Computed values

Calculations on ZrTa2Mo [Immm] with DFT (r2SCAN) yield an interband imaginary permittivity ε″ at 0.5 eV of 77, an interband imaginary permittivity ε″ at 0.75 eV of 40, an interband imaginary permittivity ε″ at 1 eV of 27, an interband imaginary permittivity ε″ at 1.25 eV of 26, an interband imaginary permittivity ε″ at 1.5 eV of 24 and an interband imaginary permittivity ε″ at 2 eV of 20.
Calculations on AgAu intermetallic [Pmma] with DFT (r2SCAN) yield an interband imaginary permittivity ε″ at 0.5 eV of 57, an interband imaginary permittivity ε″ at 0.75 eV of 36, an interband imaginary permittivity ε″ at 1 eV of 18, an interband imaginary permittivity ε″ at 1.25 eV of 7.7, an interband imaginary permittivity ε″ at 1.5 eV of 5.1 and an interband imaginary permittivity ε″ at 2 eV of 2.6.
With DFT (r2SCAN), we obtain for PrGa [Cmcm] an interband imaginary permittivity ε″ at 0.5 eV of 32, an interband imaginary permittivity ε″ at 0.75 eV of 29, an interband imaginary permittivity ε″ at 1 eV of 27, an interband imaginary permittivity ε″ at 1.25 eV of 20, an interband imaginary permittivity ε″ at 1.5 eV of 15 and an interband imaginary permittivity ε″ at 2 eV of 14.
Calculations on Pd7Ge2Sb [I4/mmm] with DFT (r2SCAN) yield an interband imaginary permittivity ε″ at 0.5 eV of 45, an interband imaginary permittivity ε″ at 0.75 eV of 40, an interband imaginary permittivity ε″ at 1 eV of 33, an interband imaginary permittivity ε″ at 1.25 eV of 25, an interband imaginary permittivity ε″ at 1.5 eV of 20 and an interband imaginary permittivity ε″ at 2 eV of 19.
With DFT (r2SCAN), we obtain for Zr2Ga2Al intermetallic [Fdd2] an interband imaginary permittivity ε″ at 3 eV of 14 and an interband imaginary permittivity ε″ at 5 eV of 13.
With DFT (r2SCAN), we obtain for V3Te4 [C2/m] an interband imaginary permittivity ε″ at 3 eV of 11 and an interband imaginary permittivity ε″ at 5 eV of 8.9.
Calculations on the iridium tin germanide IrSn3Ge [C2/m] with DFT (r2SCAN) yield an interband imaginary permittivity ε″ at 3 eV of 22 and an interband imaginary permittivity ε″ at 5 eV of 9.0.
Calculations on MgNiGa2 intermetallic [Cmcm] with DFT (r2SCAN) yield an interband imaginary permittivity ε″ at 0.5 eV of 51, an interband imaginary permittivity ε″ at 0.75 eV of 42, an interband imaginary permittivity ε″ at 1 eV of 30, an interband imaginary permittivity ε″ at 1.25 eV of 24, an interband imaginary permittivity ε″ at 1.5 eV of 17 and an interband imaginary permittivity ε″ at 2 eV of 16.
With DFT (r2SCAN), we obtain for NiPtZn2 intermetallic [I4/mmm] an interband imaginary permittivity ε″ at 0.5 eV of 25, an interband imaginary permittivity ε″ at 0.75 eV of 19, an interband imaginary permittivity ε″ at 1 eV of 18, an interband imaginary permittivity ε″ at 1.25 eV of 20, an interband imaginary permittivity ε″ at 1.5 eV of 19 and an interband imaginary permittivity ε″ at 2 eV of 15.
Calculations on Sc6Ir2Ga intermetallic [Immm] with DFT (r2SCAN) yield an interband imaginary permittivity ε″ at 0.5 eV of 60, an interband imaginary permittivity ε″ at 0.75 eV of 42, an interband imaginary permittivity ε″ at 1 eV of 40, an interband imaginary permittivity ε″ at 1.25 eV of 34, an interband imaginary permittivity ε″ at 1.5 eV of 26 and an interband imaginary permittivity ε″ at 2 eV of 18.
Calculations on Fe5Co2 [I4/mmm] with DFT (r2SCAN) yield an interband imaginary permittivity ε″ at 3 eV of 18 and an interband imaginary permittivity ε″ at 5 eV of 5.2.
Calculations on Co2NiPdAl4 intermetallic [R-3m] with DFT (r2SCAN) yield an interband imaginary permittivity ε″ at 3 eV of 12 and an interband imaginary permittivity ε″ at 5 eV of 7.8.
Calculations on Ag3Te2S [Cmcm] with r2SCAN+rVV10 yield an interband imaginary permittivity ε″ at 3 eV of 4.5 and an interband imaginary permittivity ε″ at 5 eV of 8.8.
Calculations on the erbium copper arsenide ErCuAs2 [P4/nmm] with DFT (r2SCAN) yield an interband imaginary permittivity ε″ at 3 eV of 13 and an interband imaginary permittivity ε″ at 5 eV of 7.9.
Calculations on MgPdAl3 intermetallic [Pnma] with DFT (r2SCAN) yield an interband imaginary permittivity ε″ at 3 eV of 14 and an interband imaginary permittivity ε″ at 5 eV of 4.2.
With DFT (r2SCAN), we obtain for the strontium platinum phosphide SrPt8P2 [C2/m] an interband imaginary permittivity ε″ at 0.5 eV of 78, an interband imaginary permittivity ε″ at 0.75 eV of 50, an interband imaginary permittivity ε″ at 1 eV of 40, an interband imaginary permittivity ε″ at 1.25 eV of 34, an interband imaginary permittivity ε″ at 1.5 eV of 29 and an interband imaginary permittivity ε″ at 2 eV of 19.
With r2SCAN+U+rVV10, we obtain for K2NiBr6 [Fm-3m] an interband imaginary permittivity ε″ at 3 eV of 2.3 and an interband imaginary permittivity ε″ at 5 eV of 0.66.
Calculations on the neodymium antimonide Nd4Sb3 [I-43d] with r2SCAN+rVV10 yield an interband imaginary permittivity ε″ at 0.5 eV of 63, an interband imaginary permittivity ε″ at 0.75 eV of 12, an interband imaginary permittivity ε″ at 1 eV of 15, an interband imaginary permittivity ε″ at 1.25 eV of 17, an interband imaginary permittivity ε″ at 1.5 eV of 13 and an interband imaginary permittivity ε″ at 2 eV of 9.4.
Calculations on La6PtSe3S2 [C2/m] with r2SCAN+rVV10 yield an interband imaginary permittivity ε″ at 0.5 eV of 55, an interband imaginary permittivity ε″ at 0.75 eV of 29, an interband imaginary permittivity ε″ at 1 eV of 22, an interband imaginary permittivity ε″ at 1.25 eV of 13, an interband imaginary permittivity ε″ at 1.5 eV of 7.4 and an interband imaginary permittivity ε″ at 2 eV of 3.2.
Calculations on CoPd3 intermetallic [I4/mmm] with DFT (r2SCAN) yield an interband imaginary permittivity ε″ at 0.5 eV of 73, an interband imaginary permittivity ε″ at 0.75 eV of 59, an interband imaginary permittivity ε″ at 1 eV of 46, an interband imaginary permittivity ε″ at 1.25 eV of 38, an interband imaginary permittivity ε″ at 1.5 eV of 32 and an interband imaginary permittivity ε″ at 2 eV of 23.
With DFT (r2SCAN), we obtain for Mg5Pt4Sn intermetallic [P4/mmm] an interband imaginary permittivity ε″ at 3 eV of 8.7 and an interband imaginary permittivity ε″ at 5 eV of 4.7.
With DFT (r2SCAN), we obtain for Ba2AgZn5 intermetallic [Cmcm] an interband imaginary permittivity ε″ at 0.5 eV of 109, an interband imaginary permittivity ε″ at 0.75 eV of 71, an interband imaginary permittivity ε″ at 1 eV of 47, an interband imaginary permittivity ε″ at 1.25 eV of 36, an interband imaginary permittivity ε″ at 1.5 eV of 24 and an interband imaginary permittivity ε″ at 2 eV of 14.
Calculations on Ca4AgAu5 intermetallic [P4/mmm] with DFT (r2SCAN) yield an interband imaginary permittivity ε″ at 3 eV of 6.3 and an interband imaginary permittivity ε″ at 5 eV of 5.1.
Calculations on the lanthanum silver selenide La2AgSe [Cmcm] with r2SCAN+rVV10 yield an interband imaginary permittivity ε″ at 3 eV of 4.9 and an interband imaginary permittivity ε″ at 5 eV of 6.7.
Calculations on Y3Cu4Ge2Si2 [Immm] with DFT (r2SCAN) yield an interband imaginary permittivity ε″ at 0.5 eV of 38, an interband imaginary permittivity ε″ at 0.75 eV of 18, an interband imaginary permittivity ε″ at 1 eV of 14, an interband imaginary permittivity ε″ at 1.25 eV of 14, an interband imaginary permittivity ε″ at 1.5 eV of 15 and an interband imaginary permittivity ε″ at 2 eV of 18.
Calculations on C14 Laves phase TmTc2 with DFT (r2SCAN) yield an interband imaginary permittivity ε″ at 0.5 eV of 93, an interband imaginary permittivity ε″ at 0.75 eV of 82, an interband imaginary permittivity ε″ at 1 eV of 66, an interband imaginary permittivity ε″ at 1.25 eV of 49, an interband imaginary permittivity ε″ at 1.5 eV of 43 and an interband imaginary permittivity ε″ at 2 eV of 28.
With DFT (r2SCAN), we obtain for PtCu4Ga [P-3m1] an interband imaginary permittivity ε″ at 0.5 eV of 52, an interband imaginary permittivity ε″ at 0.75 eV of 40, an interband imaginary permittivity ε″ at 1 eV of 23, an interband imaginary permittivity ε″ at 1.25 eV of 17, an interband imaginary permittivity ε″ at 1.5 eV of 14 and an interband imaginary permittivity ε″ at 2 eV of 8.6.
With DFT (r2SCAN), we obtain for CaIrGa4 [Pmma] an interband imaginary permittivity ε″ at 3 eV of 18 and an interband imaginary permittivity ε″ at 5 eV of 8.2.
Calculations on the nickel zinc antimonide NiZnSb2 [P-3m1] with DFT (r2SCAN) yield an interband imaginary permittivity ε″ at 0.5 eV of 41, an interband imaginary permittivity ε″ at 0.75 eV of 67, an interband imaginary permittivity ε″ at 1 eV of 53, an interband imaginary permittivity ε″ at 1.25 eV of 47, an interband imaginary permittivity ε″ at 1.5 eV of 48 and an interband imaginary permittivity ε″ at 2 eV of 20.
Calculations on Ca8AuIn2 intermetallic [C2/m] with DFT (r2SCAN) yield an interband imaginary permittivity ε″ at 3 eV of 4.9 and an interband imaginary permittivity ε″ at 5 eV of 3.4.
Calculations on ZrNiAl2 intermetallic [R-3m] with DFT (r2SCAN) yield an interband imaginary permittivity ε″ at 0.5 eV of 57, an interband imaginary permittivity ε″ at 0.75 eV of 46, an interband imaginary permittivity ε″ at 1 eV of 26, an interband imaginary permittivity ε″ at 1.25 eV of 22, an interband imaginary permittivity ε″ at 1.5 eV of 21 and an interband imaginary permittivity ε″ at 2 eV of 18.
Calculations on Sc2RuRh [P4/mmm] with DFT (r2SCAN) yield an interband imaginary permittivity ε″ at 3 eV of 10 and an interband imaginary permittivity ε″ at 5 eV of 14.